| compound | space group | system | theory | result |
|---|---|---|---|---|
| Ni3CoSi2 | P21/m | double counting: fixed, bands: r2scan, kelvin: 600 | r2SCAN+DMFT at 600 K with a fixed double counting | magnetic-ion contribution to the states at the poorer edge of the DMFT gap (0 if there is no gap or a wide band sets it) 0.00 %; electronic heat capacity coefficient by DMFT 5.4 mJ/(mol K²) |
| WVGe | P4/nmm | - | PBEsol+DMFT | γel 5.148 mJ/(mol K²) |
| Zr4AlSe8 | F-43m | - | r2SCAN meta-GGA | E_above_hull 25 meV/atom; cohesive energy Ec 5.03 eV atom⁻¹; DOS at EF 0.38 per eV per atom; unenhanced Sommerfeld coefficient γ 11.6 mJ/(mol K²); density 5.33 g/cm3 |
| Mg7In2 | P-31m | - | r2SCAN meta-GGA | E_above_hull 49 meV/atom; cohesive energy Ec 1.91 eV atom⁻¹; DOS at EF 0.33 per eV per atom; unenhanced Sommerfeld coefficient γ 7.11 mJ/(mol K²); density 3.23 g/cm3 |